Calculated properties

r²SCAN run on In2Mg5Rh (Amm2) finished: unit-cell volume (16 atoms) = 309.7 Å³, volume per atom = 19.36 Å³
r2SCAN+rVV10 run on Ba3I8In2 (C2) finished: unit-cell volume (Z = 2) = 1115 Å³
r2SCAN+rVV10 run on Cs2Te3 (Cmc21) finished: unit-cell volume = 892.0 Å³, number of atoms in the cell = 20
PBEsol run on CrB (Cmcm) finished: unit-cell volume (Z = 4) = 65.07 Å³